Task: estimate the r2SCAN result for Ga4AgBa3 in Pmmn, #59.
Answer: interband ε2 at 0.5 eV 20, interband ε2 at 0.75 eV 22, interband ε2 at 1 eV 31, interband ε2 at 1.25 eV 24, interband ε2 at 1.5 eV 23 and interband ε2 at 2 eV 17

Task: estimate the r2SCAN result for Cu3Pt4 in C2/m, #12.
Answer: intraband plasma frequency 4.45 eV, Fermi-surface rms average of vF 4.21 ×10⁵ m/s, ρ0 × λ 12.3 ×10⁻¹⁶ Ω m², minimum plasma energy ħω_p 3.80 eV, largest principal value of ωp 5.00 eV and figure of merit ρλ along the optimal transport axis 10.8 ×10⁻¹⁶ Ω m²

Task: estimate the r2SCAN result for SnY2F8 in C2/m, #12.
Answer: formation enthalpy -3.86 eV per atom

Q: What does r2SCAN give for MoIr2Zn2 in Cmmm?
A: The interband ε2 at 3 eV is 21 and the interband ε2 at 5 eV is 10.